{"formula": "Zr6FeIn2", "sg": "P-62m", "xc": "r²SCAN", "average local spin moment of iron inside atom-centered spheres [μ_B]": 1.63}